* monoclinic Ti3Zr2Hf2 in C2/m: r2SCAN unit cell volume (14 atoms) 285.2 Å³
* CsBa in Pm-3m: PET-OMat-S (machine-learned potential) unit cell volume (Z = 1) 168.1 Å³, volume per atom 84.07 Å³
* orthorhombic Al5AuMoNb in Pmm2: HSE06 unit cell volume (8 atoms) 124.3 Å³
* OsPTe in P21/c: PBE unit cell volume 229.3 Å³, number of formula units Z 4
* In2Al2NP3 in Amm2: PBEsol unit cell volume (16 atoms) 317.2 Å³
* orthorhombic Sn3PbO8 in Cmmm: MACE-MPA-0 (machine-learned potential) unit cell volume 314.4 Å³, number of formula units Z 2
* triclinic C6N2S2Cl8 in P-1: r2SCAN+D4 unit cell volume (Z = 1) 363.6 Å³
* α-molybdenum digermanide: PBEsol unit cell volume 185.8 Å³, number of atoms in the cell 12
* tetragonal Sn2Cs2Cl3I3 in P-4m2: PBE unit cell volume (10 atoms) 435.5 Å³, volume per atom 43.55 Å³
* monoclinic ReMgS4 in P2/m: PBEsol unit cell volume 104.2 Å³, number of formula units Z 1
* orthorhombic GaScN2 in Amm2: r2SCAN unit cell volume 252.0 Å³, number of formula units Z 6
* orthorhombic Al4Pt in Ccce: PBEsol unit cell volume 349.1 Å³, number of formula units Z 4
* celestine (SrSO4) in Pnma: rVV10 unit cell volume (24 atoms) 312.2 Å³, volume per atom 13.01 Å³
* TiSi3O8 in C222: SevenNet-l3i5 (machine-learned potential) unit cell volume (24 atoms) 227.3 Å³
* tetragonal Pd2NbZr3 in P4/mmm: HSE06 unit cell volume 114.7 Å³, number of atoms in the cell 6, volume per atom 19.11 Å³
* ε-InSe in P-6m2: HSE06+D3 unit cell volume 240.5 Å³, number of atoms in the cell 8
* tetragonal La2PTe in P4/mmm: PET-OMAD-S (machine-learned potential) unit cell volume (4 atoms) 119.4 Å³
* Os2Se5 in C2/m: PBEsol unit cell volume (Z = 2) 319.5 Å³, volume per atom 22.82 Å³
* BaCaCu2Zn2 in P-3m1: PET-MAD-S 1.6 (machine-learned potential) unit cell volume 139.2 Å³, number of formula units Z 1
* trigonal PtNi in P-3m1: PBE unit cell volume 55.06 Å³, number of formula units Z 2
* triclinic C6H8N3O5Re in P-1: LDA unit cell volume (Z = 2) 409.7 Å³
* orthorhombic In3Ca2I7 in Immm: optB86b-vdW unit cell volume 985.2 Å³, number of atoms in the cell 24
* orthorhombic Pd3LaGe in Imma: r2SCAN+rVV10 unit cell volume (Z = 4) 395.0 Å³
* cubic MoAg4TeO8 in F-43m: r2SCAN unit cell volume 814.2 Å³, number of atoms in the cell 56, volume per atom 14.54 Å³
* infinite-layer CuCaO2: BLYP unit cell volume (4 atoms) 50.52 Å³, volume per atom 12.63 Å³
* β-lead dioxide in P42/mnm: rev-vdW-DF2 unit cell volume 87.42 Å³, number of atoms in the cell 6
* rhombohedral GdTlSe2 in R-3m: r2SCAN+rVV10 unit cell volume (hexagonal axes, 12 atoms) 349.0 Å³
* monoclinic AuV5 in P2/m: r2SCAN unit cell volume (Z = 1) 82.95 Å³
* tetragonal PdLaSi in I41md: PBEsol unit cell volume (12 atoms) 260.0 Å³
* rhombohedral double perovskite NiMnLa2O6: HISS unit cell volume (hexagonal axes, Z = 3) 342.9 Å³
* SnGeSi4 in C2221: PET-OMAD-S (machine-learned potential) unit cell volume (24 atoms) 539.6 Å³, volume per atom 22.48 Å³
* B2 LaMg in Pm-3m: BLYP unit cell volume 64.85 Å³, number of formula units Z 1